Calculations on Rb2LiIrH6 (space group Fm-3m) with BSE on r2SCAN yield a lithium K-edge XANES linear dichroic signal of 0.000 Mb and an E_CBM − E_peak for the first Li K-edge XANES peak (BSE) of 1.1 eV.